Simulation summary

[HSE06+SOC] MgHgSeS [R3m]: intrinsic Seebeck coefficient at 600 K with DOS scattering = -937 μV/K, intrinsic Seebeck coefficient at 900 K with DOS scattering = -629 μV/K
[HSE06+SOC] HgCdS2 [Pmn21]: intrinsic Seebeck coefficient at 900 K with DOS scattering = -683 μV/K
[r2SCAN+SOC] K2Sn2S5 [C2/c]: intrinsic Seebeck coefficient at 900 K with DOS scattering = -914 μV/K
[r2SCAN+SOC] MgCdSn2As4 [I-4] (remark: The undoped crystal's own electrons and holes change the coefficient by 10 μV/K or more up to 10¹⁸ per cm³ at 600 K and up to 10¹⁹ at 900 K, and the second set's often at heavier doping and lower temperature too. Those values, of which some even have their sign reversed, hang on the gap, and on giving electrons and holes the same relaxation time. r2SCAN usually makes a gap too narrow. HSE06 gives these bands a gap of 0.80 eV): intrinsic Seebeck coefficient at 300 K with DOS scattering = -815 μV/K, intrinsic Seebeck coefficient at 600 K with DOS scattering = -389 μV/K, intrinsic Seebeck coefficient at 900 K with DOS scattering = -246 μV/K
[r2SCAN+SOC] Y2C3 (yttrium sesquicarbide) [I-43d] (remark: The undoped crystal's own electrons and holes change the coefficient by 10 μV/K or more up to 10²¹ per cm³ at 300 K, up to 10²¹ at 600 K and up to 10²¹ at 900 K, and the second set's often at heavier doping and lower temperature too. Those values, of which some even have their sign reversed, hang on the overlap, and on giving electrons and holes the same relaxation time. r2SCAN can close a real gap. HSE06 gives these bands no gap): intrinsic Seebeck coefficient at 300 K with DOS scattering = -36 μV/K, intrinsic Seebeck coefficient at 600 K with DOS scattering = -55 μV/K, intrinsic Seebeck coefficient at 900 K with DOS scattering = -54 μV/K
[r2SCAN+SOC] AgAlGeSe4 [I-4]: intrinsic Seebeck coefficient at 900 K with DOS scattering = -975 μV/K
[r2SCAN+SOC] Pd3P2Se6S2 [P-3m1] (remark: The undoped crystal's own electrons and holes change the coefficient by 10 μV/K or more up to 10¹⁸ per cm³ at 900 K, and the second set's often at heavier doping and lower temperature too. Those values hang on the gap, and on giving electrons and holes the same relaxation time. r2SCAN usually makes a gap too narrow. HSE06 gives these bands a gap of 2.07 eV): intrinsic Seebeck coefficient at 900 K with DOS scattering = -706 μV/K
[HSE06+SOC] Cu2HgSnS4 [Pmn21]: intrinsic Seebeck coefficient at 600 K with DOS scattering = -607 μV/K, intrinsic Seebeck coefficient at 900 K with DOS scattering = -395 μV/K
[r2SCAN+SOC] Cu2ZrTe2Se [C2/m] (remark: The undoped crystal's own electrons and holes change the coefficient by 10 μV/K or more up to 10¹⁸ per cm³ at 300 K, up to 10¹⁹ at 600 K and up to 10²⁰ at 900 K, and the second set's often at heavier doping and lower temperature too. Those values hang on the gap, and on giving electrons and holes the same relaxation time. r2SCAN usually makes a gap too narrow. HSE06 gives these bands a gap of 0.60 eV): intrinsic Seebeck coefficient at 300 K with DOS scattering = 380 μV/K, intrinsic Seebeck coefficient at 600 K with DOS scattering = 201 μV/K, intrinsic Seebeck coefficient at 900 K with DOS scattering = 134 μV/K
[r2SCAN+SOC] Sc2SnTe4 [C2/m] (remark: The undoped crystal's own electrons and holes change the coefficient by 10 μV/K or more up to 10¹⁹ per cm³ at 300 K, up to 10²⁰ at 600 K and up to 10²⁰ at 900 K, and the second set's often at heavier doping and lower temperature too. Those values, of which some even have their sign reversed, hang on the gap, and on giving electrons and holes the same relaxation time. r2SCAN usually makes a gap too narrow. HSE06 gives these bands a gap of 0.27 eV): intrinsic Seebeck coefficient at 300 K with DOS scattering = 8 μV/K, intrinsic Seebeck coefficient at 600 K with DOS scattering = 44 μV/K, intrinsic Seebeck coefficient at 900 K with DOS scattering = 56 μV/K
[r2SCAN+SOC] Dy2O2Te [I4/mmm]: intrinsic Seebeck coefficient at 900 K with DOS scattering = 318 μV/K
[r2SCAN+SOC] Zn4TeSe3 [P-43m]: intrinsic Seebeck coefficient at 900 K with DOS scattering = -802 μV/K
[r2SCAN+SOC] BaCuTeF [P4/nmm] (remark: The undoped crystal's own electrons and holes change the coefficient by 10 μV/K or more up to 10¹⁸ per cm³ at 900 K, and the second set's often at heavier doping and lower temperature too. Those values hang on the gap, and on giving electrons and holes the same relaxation time. r2SCAN usually makes a gap too narrow. HSE06 gives these bands a gap of 1.72 eV): intrinsic Seebeck coefficient at 600 K with DOS scattering = -769 μV/K, intrinsic Seebeck coefficient at 900 K with DOS scattering = -548 μV/K
[r2SCAN+SOC] Cu2ZnSnTe3Se [Cm] (remark: The undoped crystal's own electrons and holes change the coefficient by 10 μV/K or more up to 10²⁰ per cm³ at 300 K, up to 10²⁰ at 600 K and up to 10²⁰ at 900 K, and the second set's often at heavier doping and lower temperature too. Those values, of which some even have their sign reversed, hang on the overlap, and on giving electrons and holes the same relaxation time. r2SCAN can close a real gap. HSE06 gives these bands a gap of 0.27 eV): intrinsic Seebeck coefficient at 300 K with DOS scattering = -64 μV/K, intrinsic Seebeck coefficient at 600 K with DOS scattering = -58 μV/K, intrinsic Seebeck coefficient at 900 K with DOS scattering = -49 μV/K
[HSE06+SOC] Te3Se4 [C2/m]: intrinsic Seebeck coefficient at 300 K with DOS scattering = -7 μV/K, intrinsic Seebeck coefficient at 600 K with DOS scattering = -7 μV/K, intrinsic Seebeck coefficient at 900 K with DOS scattering = -8 μV/K
[HSE06+SOC] Sn3TeS8 [R-3m]: intrinsic Seebeck coefficient at 600 K with DOS scattering = -754 μV/K, intrinsic Seebeck coefficient at 900 K with DOS scattering = -500 μV/K